Computed values

Formula, Space group, Theory, Ge quadrupolar coupling constant CQ (absolute value) [MHz], Highest ν_NQR(Ge) [MHz]
La6NiGe2, P-62m, r2SCAN, 6.77, 1.13